DFT results

HSE06+SOC run on KAlSi3O8 (P-1), hole transport (remark: The holes are so heavy that they may hop rather than move in bands, which the calculation assumes) finished: highest power factor over relaxation time (300 K) = 7.8 ×10¹⁰ W/(m K² s), highest power factor over relaxation time (600 K) = 8.0 ×10¹⁰ W/(m K² s), highest power factor over relaxation time (900 K) = 7.8 ×10¹⁰ W/(m K² s)
r2SCAN+rVV10 with HSE06 band edges run on Cmcm ZrSi2(021) on P-62m CaAgP(10-10) (remark: this method failed a lab check: a barrier's change between two metals on one substrate) finished: electron barrier = -0.13 eV, hole barrier = 0.27 eV
DFT (r2SCAN) run on Sc6ON2 (P-3m1) finished: shear modulus = 49 GPa, Young's modulus = 127 GPa
r2SCAN+rVV10 run on C2H5Cl (P21/c) finished: hole mass (at 3° from a) = 2.1 m_e, hole mass (at 3° from the normal to the ab plane) = 8.2 m_e, hole mass (along b) = 10 m_e